Within DFT-r2SCAN, BaPd3Cu2 (P6/mmm, hexagonal) is found to have an E above hull of 0.0 meV/atom, an E_coh per atom of 4.07 eV per atom, a density of states at the Fermi level of 0.31 per eV per atom, a bare Sommerfeld coefficient of 4.38 mJ/(mol K²) and a ρ_calc of 8.91 g cm⁻³.